Calculations on GeHf6 [Pbcm, #57] with r2SCAN meta-GGA yield a volume of 22 Å³ per atom.
With r²SCAN+rVV10, we obtain for K3Ag2Cl6 [I4/mmm] a volume of 28 Å³ per atom.
With r2SCAN meta-GGA, we obtain for LaNpN3 [Pnma] a volume of 15 Å³ per atom.
Calculations on Ir7La3Pd2 [R-3m, #166] with r2SCAN meta-GGA yield a volume of 19 Å³ per atom.
With r2SCAN meta-GGA, we obtain for As2CdFr2Zn [P-6m2, #187] ((1,1) superlattice) a volume of 34 Å³ per atom.
Calculations on Ge5O20Si2Sn3 [P2, #3] with r2SCAN meta-GGA yield a volume of 10 Å³ per atom.
Calculations on ilmenite-type CuO3V [R-3, #148] (under uniaxial strain of +4.5% in the [0001] direction) with DFT (PBEsol) yield a volume of 10 Å³ per atom.
Calculations on Cl6NiPuTl [P-31c, #163] with r²SCAN+U yield a volume of 30 Å³ per atom.
With r2SCAN meta-GGA, we obtain for Cd3Pb3Y2 [Pmmm, #47] a volume of 26 Å³ per atom.
Calculations on O8Pt3 [R-3, #148] ((0001)-plane biaxial strain: +1%) with PET-OMAD-S (machine-learned potential) yield a volume of 11 Å³ per atom.
With r2SCAN meta-GGA, we obtain for Mg2O7Sn2Sr [I4/mmm, #139] a volume of 12 Å³ per atom.
Calculations on a random substitutional alloy of In2.5Ga4.5Te10 [R32, #155] with r²SCAN+rVV10 yield a volume of 33 Å³ per atom.